Simulation summary

monoclinic C7H6ClNO5 (#4) by HSE06 -> computed energy band gap 4.92 eV
orthorhombic CaZr2TeO8 (#65) by HSE06 -> lowest optical-branch frequency at the BZ center (negative for an imaginary mode) 106.5 cm^-1
CuRhI6 (C2/m) by r²SCAN+D3(BJ) -> mean atomic volume 32.3 A^3/atom
trigonal SrMg2H6 (#162) by optPBE-vdW -> lowest optical-branch frequency at the BZ center (negative for an imaginary mode) 119.5 cm^-1
tetragonal ordered Mg0.5Cd0.5Se (#123) by HSEsol -> computed energy band gap 0.25 eV
cubic Ca6Si2NF (#225) by r²SCAN+SOC (remark: The undoped crystal's own electrons and holes change the coefficient by 10 μV/K or more up to 10¹⁸ per cm³ at 600 K and up to 10¹⁹ at 900 K, and the second set's often at heavier doping and lower temperature too. Those values hang on the gap, and on giving electrons and holes the same relaxation time. r2SCAN usually makes a gap too narrow. HSE06 gives these bands a gap of 0.66 eV) -> intrinsic charge-carrier density (ni, 300 K) 4e+15 cm⁻³, intrinsic charge-carrier density (ni, 600 K) 5.5e+17 cm⁻³, intrinsic charge-carrier density (ni, 900 K) 4.2e+18 cm⁻³
monoclinic Bi2In4S9(001) on rhombohedral BiAlO3(11-20) by r²SCAN+rVV10 with HSE06 band edges -> band offset VBM(film) − VBM(substrate) 0.84 eV
ScMnPd6 (P4/mmm) by r²SCAN -> average volume of scandium atoms by Bader partitioning 9.8 Å3, average volume of manganese atoms by Bader partitioning 11.0 Å3, average volume of palladium atoms by Bader partitioning 16.9 Å3